Simulation summary

We ran r2SCAN on Ba3Cu4Sb4 [C2/m] (at 2 GPa) and found that its length of lattice vector a is 26.63 angstrom, its b lattice parameter is 4.564 angstrom, its lattice parameter c is 4.752 angstrom, its crystal density is 6.735 g/cm3, its mean nearest-neighbor separation is 2.806 angstrom and its smallest first-neighbour distance of antimony is 2.552 angstrom.